DFT (r2SCAN) run on Zr4Ru5Al in P4/mmm finished: DOS at the Fermi level = 0.23 per eV per atom
DFT (PBEsol) run on Ir2Si in Fm-3m finished: heat of formation = -0.46 eV per atom
r2SCAN-L run on orthorhombic YSe2 in No. 71 (remark: doubtful: it includes the strain energy of another functional's geometry) finished: heat of formation = -1.70 eV per atom
DFT (r2SCAN) run on ε-InSe in No. 187 finished: Fröhlich α for holes = 0.57, dimensionless Fröhlich coupling strength for conduction electrons = 0.28
DFT (r2SCAN) run on In4Ga5Sn2 in P2/m finished: EFG Vzz (Sn) = -7.59 ×10²¹ V/m², electric field gradient asymmetry η at the tin nucleus = 0.55
DFT (r2SCAN) run on monoclinic Y2Rh2Zn in No. 15 finished: bare plasma frequency ωpl = 2.90 eV, rms Fermi velocity ⟨v_F²⟩^(1/2) = 3.51 ×10⁵ m/s, product of electrical resistivity ρ and carrier mean free path λ = 22.1 ×10⁻¹⁶ Ω m², minimum unscreened plasma frequency = 2.74 eV, maximum plasma frequency = 3.19 eV, resistivity–mean free path product along the best axis = 18.5 ×10⁻¹⁶ Ω m²
DFT (r2SCAN) run on triclinic MgZnBeTe3 in No. 1, (010)-oriented surface finished: surface energy = 0.31 J m⁻²
DFT (r2SCAN) run on ScTi2Zn6 in P6/mmm finished: DOS at the Fermi level = 0.53 per eV per atom